DFT results

formula; space group; case; functional; result
Pd12Pt6Sn; R-3, no. 148; 119Sn Mössbauer spectrum; r²SCAN; isomer shift against CaSnO3 or SnO2 (Sn) 1.40 mm/s
Rb2Pu2SnSe6; C2/m, no. 12; 119Sn Mössbauer spectrum; r2SCAN+rVV10; "isomer shift against CaSnO3 or SnO2 (Sn) 1.59 mm/s; quadrupole splitting (Sn) 0.30 mm/s; field gradient Vzz (Sn) -3.47 ×10²¹ V/m²; field gradient's asymmetry (Sn) 0.60"
Ni2SnBi; Pmmn, no. 59; 119Sn Mössbauer spectrum; r²SCAN; "isomer shift against CaSnO3 or SnO2 (Sn) 1.84 mm/s; quadrupole splitting (Sn) -0.81 mm/s; field gradient Vzz (Sn) 9.82 ×10²¹ V/m²; field gradient's asymmetry (Sn) 0.02"
C12H14Cl2N2Sn; P2_1/c, no. 14; 119Sn Mössbauer spectrum; r2SCAN+rVV10; "isomer shift against CaSnO3 or SnO2 (Sn) 1.47 mm/s; quadrupole splitting (Sn) 4.31 mm/s; field gradient Vzz (Sn) -52.0 ×10²¹ V/m²; field gradient's asymmetry (Sn) 0.05"
Ba3AlSn2O9; P-3m1, no. 164; 119Sn Mössbauer spectrum; r²SCAN; "isomer shift against CaSnO3 or SnO2 (Sn) 0.05 mm/s; quadrupole splitting (Sn) 0.03 mm/s; field gradient Vzz (Sn) -0.31 ×10²¹ V/m²; field gradient's asymmetry (Sn) 0.00"
ordered SnSe0.5S0.5; R-3m, no. 166; 119Sn Mössbauer spectrum; r2SCAN+rVV10; "isomer shift against CaSnO3 or SnO2 (Sn) 3.75 mm/s; quadrupole splitting (Sn) 0.02 mm/s; field gradient's asymmetry (Sn) 0.00"
PdSnAs2; C2/m, no. 12; 119Sn Mössbauer spectrum; r²SCAN; "isomer shift against CaSnO3 or SnO2 (Sn) 2.55 mm/s; quadrupole splitting (Sn) -1.72 mm/s; field gradient Vzz (Sn) 20.2 ×10²¹ V/m²; field gradient's asymmetry (Sn) 0.40"
MnSnO4; I4_1md, no. 109; 119Sn Mössbauer spectrum; r²SCAN; "isomer shift against CaSnO3 or SnO2 (Sn) 0.08 mm/s; quadrupole splitting (Sn) -0.70 mm/s; field gradient Vzz (Sn) 8.48 ×10²¹ V/m²; field gradient's asymmetry (Sn) 0.13"
Zr3Sn2; P4/mbm, no. 127; 119Sn Mössbauer spectrum; r²SCAN; "isomer shift against CaSnO3 or SnO2 (Sn) 1.71 mm/s; quadrupole splitting (Sn) -0.82 mm/s; field gradient Vzz (Sn) 9.16 ×10²¹ V/m²; field gradient's asymmetry (Sn) 0.70"
Ca2Mg3Pt2Sn; Cm, no. 8; 119Sn Mössbauer spectrum; r²SCAN; "isomer shift against CaSnO3 or SnO2 (Sn) 1.81 mm/s; quadrupole splitting (Sn) 0.23 mm/s; field gradient Vzz (Sn) -2.72 ×10²¹ V/m²; field gradient's asymmetry (Sn) 0.48"
VSn2; I4/mcm, no. 140; 119Sn Mössbauer spectrum; r²SCAN; "isomer shift against CaSnO3 or SnO2 (Sn) 2.17 mm/s; quadrupole splitting (Sn) 1.57 mm/s; field gradient Vzz (Sn) -18.9 ×10²¹ V/m²; field gradient's asymmetry (Sn) 0.20"
Mg2HfSn; P4/mmm, no. 123; 119Sn Mössbauer spectrum; r²SCAN; "isomer shift against CaSnO3 or SnO2 (Sn) 1.66 mm/s; quadrupole splitting (Sn) -1.16 mm/s; field gradient Vzz (Sn) 14.0 ×10²¹ V/m²; field gradient's asymmetry (Sn) 0.00"
SrLa2SnN4; Cmcm, no. 63; 119Sn Mössbauer spectrum; r²SCAN; "isomer shift against CaSnO3 or SnO2 (Sn) 1.10 mm/s; quadrupole splitting (Sn) 1.06 mm/s; field gradient Vzz (Sn) -12.5 ×10²¹ V/m²; field gradient's asymmetry (Sn) 0.34"
Li6AuSn; R-3m, no. 166; 119Sn Mössbauer spectrum; r²SCAN; "isomer shift against CaSnO3 or SnO2 (Sn) 1.83 mm/s; quadrupole splitting (Sn) -0.22 mm/s; field gradient Vzz (Sn) 2.60 ×10²¹ V/m²; field gradient's asymmetry (Sn) 0.00"
CsAuSnSe3; C2/m, no. 12; 119Sn Mössbauer spectrum; r2SCAN+rVV10; "isomer shift against CaSnO3 or SnO2 (Sn) 1.64 mm/s; quadrupole splitting (Sn) -0.89 mm/s; field gradient Vzz (Sn) 9.92 ×10²¹ V/m²; field gradient's asymmetry (Sn) 0.74"
ordered HgSn0.5Ge0.5As2; I-4, no. 82; 119Sn Mössbauer spectrum; r2SCAN+rVV10; "isomer shift against CaSnO3 or SnO2 (Sn) 1.88 mm/s; quadrupole splitting (Sn) 0.04 mm/s; field gradient's asymmetry (Sn) 0.00"
Cu2AuSnSe4; I-42m, no. 121; 119Sn Mössbauer spectrum; r²SCAN; "isomer shift against CaSnO3 or SnO2 (Sn) 1.97 mm/s; quadrupole splitting (Sn) 0.21 mm/s; field gradient Vzz (Sn) -2.57 ×10²¹ V/m²; field gradient's asymmetry (Sn) 0.00"
HfSnSi2O7; C2, no. 5; 119Sn Mössbauer spectrum; r²SCAN; "isomer shift against CaSnO3 or SnO2 (Sn) 4.27 mm/s; quadrupole splitting (Sn) -1.29 mm/s; field gradient Vzz (Sn) 14.9 ×10²¹ V/m²; field gradient's asymmetry (Sn) 0.53"
Sc6CoSn2; P-62m, no. 189; 119Sn Mössbauer spectrum; r²SCAN; "isomer shift against CaSnO3 or SnO2 (Sn) 1.82 mm/s; quadrupole splitting (Sn) -1.41 mm/s; field gradient Vzz (Sn) 17.0 ×10²¹ V/m²; field gradient's asymmetry (Sn) 0.00"
AgGa3Sn; P2_1/m, no. 11; 119Sn Mössbauer spectrum; r²SCAN; "isomer shift against CaSnO3 or SnO2 (Sn) 2.47 mm/s; quadrupole splitting (Sn) 0.19 mm/s; field gradient Vzz (Sn) -2.31 ×10²¹ V/m²; field gradient's asymmetry (Sn) 0.21"
K2CaSnSe4; I-42m, no. 121; 119Sn Mössbauer spectrum; r2SCAN+rVV10; "isomer shift against CaSnO3 or SnO2 (Sn) 1.51 mm/s; quadrupole splitting (Sn) 0.18 mm/s; field gradient Vzz (Sn) -2.12 ×10²¹ V/m²; field gradient's asymmetry (Sn) 0.00"
LaSnSb; Cmcm, no. 63; 119Sn Mössbauer spectrum; r2SCAN+rVV10; "isomer shift against CaSnO3 or SnO2 (Sn) 2.24 mm/s; quadrupole splitting (Sn) 1.41 mm/s; field gradient Vzz (Sn) -17.0 ×10²¹ V/m²; field gradient's asymmetry (Sn) 0.01"
Sc6SnSb2Se3; C2/m, no. 12; 119Sn Mössbauer spectrum; r²SCAN; "isomer shift against CaSnO3 or SnO2 (Sn) 1.92 mm/s; quadrupole splitting (Sn) 0.30 mm/s; field gradient Vzz (Sn) -3.58 ×10²¹ V/m²; field gradient's asymmetry (Sn) 0.22"
SrSnIrO6; P-31c; 119Sn Mössbauer spectrum; r²SCAN; "isomer shift against CaSnO3 or SnO2 (Sn) 0.35 mm/s; quadrupole splitting (Sn) -0.47 mm/s; field gradient Vzz (Sn) 5.65 ×10²¹ V/m²; field gradient's asymmetry (Sn) 0.05"